{"formula": "LaOBr(001) [P4/nmm]/Co(10-10) [P63/mmc]", "xc": "r²SCAN+rVV10", "remark": "this method missed its lab check", "out-of-plane static dielectric constant of the film": 11.1}
{"formula": "Ca(OH)2(0001) [P-3m1]/TiN(100) [Fm-3m]", "xc": "r²SCAN+rVV10", "remark": "this method missed its lab check", "out-of-plane static dielectric constant of the film": 4.31}
{"formula": "ZnGa2O4(100) [Fd-3m]/Ir(100) [Fm-3m]", "xc": "r²SCAN+rVV10", "remark": "this method missed its lab check", "out-of-plane static dielectric constant of the film": 10.5}
{"formula": "P63mc BeO(10-10) on Fm-3m Ir(100)", "xc": "r²SCAN+rVV10", "remark": "this method missed its lab check", "out-of-plane static dielectric constant of the film": 6.70}
{"formula": "P21/c ZrO2(110) on P63/mmc Ti(10-10), which rearranged", "xc": "r²SCAN+rVV10", "remark": "this method missed its lab check", "out-of-plane static dielectric constant of the film": 21.4}
{"formula": "La2SiO5(100) [P21/c]/Cu(110) [Fm-3m]", "xc": "r²SCAN+rVV10", "remark": "this method missed its lab check", "out-of-plane static dielectric constant of the film": 13.3}
{"formula": "YF3(111) [Pnma]/Nb(110) [Im-3m]", "xc": "r²SCAN+rVV10", "remark": "this method missed its lab check", "out-of-plane static dielectric constant of the film": 11.4}